First-principles data

vdW-DF3-opt2 predicts that rock-salt PbTe [Fm-3m] has a frequency of the q = 0 transverse optical mode of 40.3 1/cm. When PbTe (Fm-3m) is measured, the zone-centre TO phonon is 31 cm⁻¹ (NaCl structure).
BLYP predicts that rock-salt TmTe [Fm-3m] (4f electrons treated as valence) has a frequency of the q = 0 transverse optical mode of 99.1 1/cm. Experimentally, TmTe (Fm-3m) has a zone-centre TO phonon of 115 cm⁻¹ (IR reflectivity).